SrCoSi (P4/nmm) | r2SCAN | unit cell volume (Z = 2): 137.2 Å³
copper indium sulfide (CuInS2) (R-3m) | SevenNet-l3i5 (machine-learned potential) | unit cell volume (hexagonal axes): 214.3 Å³ | number of formula units Z: 3
Mo3RhB3 (Cmcm) | r2SCAN | unit cell volume (Z = 4): 304.9 Å³
cerium monosilicide (CeSi) (Pnma) | PET-OMATPES (a learned potential that was trained on r2SCAN), at its own relaxed structure and not DFT's | unit cell volume: 195.5 Å³ | number of formula units Z: 4
La6RhO12 (R-3) | r2SCAN | unit cell volume (hexagonal axes): 910.3 Å³ | number of formula units Z: 3 | volume per atom: 15.97 Å³
TiHg (P4/mmm) | PBE | unit cell volume (2 atoms): 37.82 Å³
TlAs3O8 (P-3) | r2SCAN | unit cell volume (Z = 1): 175.8 Å³
Ba4InNb3O12 (Im-3m) | r2SCAN | unit cell volume: 564.8 Å³ | number of atoms in the cell: 40
Lu2Co12P7 (P-6) | r2SCAN | unit cell volume (21 atoms): 243.0 Å³ | volume per atom: 11.57 Å³
Zr2S (Cmcm) | PBEsol | unit cell volume (Z = 4): 237.0 Å³
NaPt2IO8 (C2/m) | r2SCAN | unit cell volume: 308.2 Å³ | number of formula units Z: 2
cubic double perovskite Ba2DyOsO6 | r2SCAN | unit cell volume (Z = 4): 586.8 Å³